[r2SCAN] ordered GaP0.25As0.75 [P-4m2], S_P, 1/4 substitution: substitution energy = 0.60 eV
[HSE06+D3] silicon tetrabromide [C2/c], P = 8 GPa: lattice constant a = 11.03 Å, lattice constant b = 4.963 Å, lattice constant c = 9.863 Å, density = 4.785 g/cm³, mean distance to the nearest neighbour = 2.161 Å, mean distance from the Si site to its 4 nearest neighbours = 2.161 Å [observed: SiBr4 (phase not stated) at ambient pressure: density = 3.292 g/cm³ (202 K)]
[r2SCAN+rVV10] lanthanum fluoride selenide [Pnma]: mean phonon frequency (La) = 120 cm-1, mean phonon frequency (Se) = 125 cm-1, mean phonon frequency (F) = 244 cm-1
[r2SCAN+rVV10] CeCl2Se2 [C2/m]: energy above hull = 97 meV/atom, cohesive energy = 4.23 eV/atom, density = 4.34 g/cm³